| Compound | Symmetry | Theory | Result |
|---|---|---|---|
| CdPd5As | P4/mmm | r2SCAN meta-GGA | mean Bader basin volume (Pd) 16.8 Å³; mean Bader basin volume (Cd) 14.9 Å³; mean Bader basin volume (As) 14.0 Å³ |
| Pd5SbTe | P4/mmm | r2SCAN meta-GGA | mean Bader basin volume (Pd) 17.3 Å³; mean Bader basin volume (Sb) 18.0 Å³; mean Bader basin volume (Te) 20.7 Å³ |
| Fe11Ga13O32 | P-1 | r2SCAN+U | mean Bader basin volume (Fe) 8.4 Å³; mean Bader basin volume (Ga) 8.2 Å³; mean Bader basin volume (O) 12.2 Å³ |
| Ga9Ni3Ca2 | C2/c | r2SCAN meta-GGA | mean Bader basin volume (Ca) 12.7 Å³; mean Bader basin volume (Ni) 14.9 Å³; mean Bader basin volume (Ga) 16.7 Å³ |
| BaAu2AlGe | P4/nmm | r2SCAN meta-GGA | mean Bader basin volume (Ba) 25.1 Å³; mean Bader basin volume (Au) 29.0 Å³; mean Bader basin volume (Al) 10.5 Å³; mean Bader basin volume (Ge) 19.6 Å³ |
| C9H12Cu2N8O3 | P-1 | r2SCAN+rVV10 | mean Bader basin volume (Cu) 9.9 Å³; mean Bader basin volume (C) 7.2 Å³; mean Bader basin volume (O) 14.4 Å³; mean Bader basin volume (N) 16.5 Å³; mean Bader basin volume (H) 5.5 Å³ |
| C9H11N3O2 | Cc | r2SCAN+rVV10 | mean Bader basin volume (C) 9.7 Å³; mean Bader basin volume (H) 5.5 Å³; mean Bader basin volume (O) 15.7 Å³; mean Bader basin volume (N) 13.8 Å³ |
| Pt12ZrHf3 | P4/mmm | r2SCAN meta-GGA | mean Bader basin volume (Hf) 11.4 Å³; mean Bader basin volume (Zr) 11.4 Å³; mean Bader basin volume (Pt) 17.7 Å³ |
| Ni3CrAs4 | P2/m | r2SCAN meta-GGA | mean Bader basin volume (Cr) 10.6 Å³; mean Bader basin volume (Ni) 11.1 Å³; mean Bader basin volume (As) 18.4 Å³ |
| Sc6SiSe5 | C2/m | r2SCAN meta-GGA | mean Bader basin volume (Sc) 11.5 Å³; mean Bader basin volume (Si) 29.6 Å³; mean Bader basin volume (Se) 29.5 Å³ |
| Au2IrBa8 | C2/m | r2SCAN+rVV10 | mean Bader basin volume (Ba) 50.9 Å³; mean Bader basin volume (Ir) 43.6 Å³; mean Bader basin volume (Au) 47.2 Å³ |
| Sn3S | Pmm2 | r2SCAN+rVV10 | mean Bader basin volume (Sn) 26.2 Å³; mean Bader basin volume (S) 27.3 Å³ |